Computed values

crystal; space group; functional; result
Bi2In2Se3Te3; R3m; rev-vdW-DF2; "volume of the conventional unit cell (hexagonal axes) 902.6 Å³; number of formula units Z 3; volume per atom 30.09 Å³"
Ga2LiPt; Fm-3m; DFT-PBEsol; volume of the conventional unit cell (16 atoms) 227.6 Å³
cubic perovskite CaCl3Cs; -; r²SCAN-L; "volume of the conventional unit cell (Z = 1) 155.6 Å³; volume per atom 31.11 Å³"
N2Sc4Te3; Pnma; r²SCAN+rVV10; "volume of the conventional unit cell (36 atoms) 806.7 Å³; volume per atom 22.41 Å³"
CsHoZnTe3; Cmcm; RPBE; "volume of the conventional unit cell (Z = 4) 961.7 Å³; volume per atom 40.07 Å³"
AlC2Ti3 MAX phase; -; vdW-DF3-opt2; "volume of the conventional unit cell (Z = 2) 150.8 Å³; volume per atom 12.57 Å³"
Be2CaN2; I4/mcm; DFT-r2SCAN; "volume of the conventional unit cell 209.6 Å³; number of formula units Z 4"
BaCu2Li; R3m; r²SCAN+D3(BJ); volume of the conventional unit cell (hexagonal axes, Z = 3) 271.0 Å³
ordered Hf0.5Zr0.5IrSn; Pmn21; DFT-PBEsol; volume of the conventional unit cell (12 atoms) 228.3 Å³
InLi2Mg2; R3m; DFT-r2SCAN; volume of the conventional unit cell (hexagonal axes, Z = 3) 295.4 Å³
MoO3; P-1; DFT-r2SCAN; "volume of the conventional unit cell 757.7 Å³; number of formula units Z 14"
Mg4SnGeSi2N8; P1; DFT-PBEsol; "volume of the conventional unit cell (16 atoms) 187.3 Å³; volume per atom 11.71 Å³"